Computed values

compound	symmetry	theory	result
SrAuBi	P-6m2	r²SCAN+rVV10	E above hull 51 meV atom⁻¹; atomization energy per atom 3.55 eV per atom; DOS(EF) 0.24 per eV per atom; γ_band 1.68 mJ/(mol K²); D_calc 9.11 g cm⁻³; heat of formation with spin-orbit effects included -0.762 eV per atom
Ho5Co2Bi	I4/mcm	r2SCAN	E above hull 51 meV atom⁻¹; DOS(EF) 0.59 per eV per atom; γ_band 11.04 mJ/(mol K²); D_calc 9.85 g cm⁻³; total magnetization excluding 4f moments 0.00 μB per formula unit; heat of formation with spin-orbit effects included -0.341 eV per atom
RuIr2Ga3	Cmmm	r2SCAN	E above hull 4 meV atom⁻¹; atomization energy per atom 5.31 eV per atom; DOS(EF) 0.19 per eV per atom; γ_band 2.64 mJ/(mol K²); D_calc 14.08 g cm⁻³; heat of formation with spin-orbit effects included -0.443 eV per atom
InZr3N2	P6_3/mmc	r2SCAN	E above hull 26 meV atom⁻¹; atomization energy per atom 6.28 eV per atom; DOS(EF) 0.48 per eV per atom; γ_band 6.84 mJ/(mol K²); D_calc 7.39 g cm⁻³
TiNb5	Cmmm	r2SCAN	E above hull 26 meV atom⁻¹; atomization energy per atom 6.11 eV per atom; DOS(EF) 1.63 per eV per atom; γ_band 23.10 mJ/(mol K²); D_calc 7.94 g cm⁻³
HfZrCSe	P6_3mc	r2SCAN	E above hull 0.0 meV atom⁻¹; atomization energy per atom 6.90 eV per atom; DOS(EF) 0.16 per eV per atom; γ_band 1.48 mJ/(mol K²); D_calc 9.25 g cm⁻³; heat of formation with spin-orbit effects included -1.350 eV per atom
Nb5V5Ge6	Amm2	r2SCAN	E above hull 26 meV atom⁻¹; atomization energy per atom 5.41 eV per atom; DOS(EF) 0.54 per eV per atom; γ_band 20.5 mJ/(mol K²); D_calc 7.85 g cm⁻³
SrHf2S4	Cmcm	r2SCAN	E above hull 79 meV atom⁻¹; atomization energy per atom 5.67 eV per atom; DOS(EF) 0.28 per eV per atom; γ_band 4.69 mJ/(mol K²); D_calc 6.42 g cm⁻³; heat of formation with spin-orbit effects included -1.902 eV per atom